Computed values

r²SCAN gives intermetallic SrMg9Pt2 in I4_1/amd a magnetic moment of 0.00 μB per formula unit.

r²SCAN gives intermetallic WIr2 in Immm a magnetic moment of 0.00 μB per formula unit.